Calculated properties

We ran r²SCANh on MnI2 (space group P-3m1) and found that its unit cell volume (3 atoms) is 107.0 Å³.

When Li4Ta3NbO12 (space group R3) is calculated with SevenNet-l3i5+D3(BJ) (machine-learned potential), the unit cell volume (hexagonal axes, 60 atoms) is 639.6 Å³.

When AgHg2InSe4 (space group C2) is calculated with PBEsol, the unit cell volume (Z = 2) is 450.5 Å³.

We ran PBEsol on NbWMo (space group C2/m) and found that its unit cell volume (12 atoms) is 193.2 Å³ and its volume per atom is 16.10 Å³.

When Ag2CdS2 (space group P21/c) is calculated with PBEsol, the unit cell volume (10 atoms) is 197.2 Å³ and the volume per atom is 19.72 Å³.

We ran r2SCAN on Li2InSbS4 (space group P2/m) and found that its unit cell volume is 157.0 Å³, its number of atoms in the cell is 8 and its volume per atom is 19.62 Å³.

When InBiS2 (space group R-3m) is calculated with r2SCAN, the unit cell volume (hexagonal axes) is 309.2 Å³ and the number of formula units Z is 3.

When Te2MoO9 (space group P4/mmm) is calculated with PET-OMat-S (machine-learned potential), the unit cell volume (Z = 1) is 167.4 Å³.

We ran r2SCAN on Hf2ZrSiO8 (space group Pmm2) and found that its unit cell volume is 128.2 Å³ and its number of atoms in the cell is 12.

When NaAgSn2Te3 (space group R3m) is calculated with PBE, the unit cell volume (hexagonal axes) is 682.3 Å³ and the number of atoms in the cell is 21.

We ran PBE on LaNiBe3 (space group I4mm) and found that its unit cell volume (Z = 2) is 145.4 Å³.

We ran HSE06 on MoP (space group Cmcm) and found that its unit cell volume (Z = 4) is 109.4 Å³.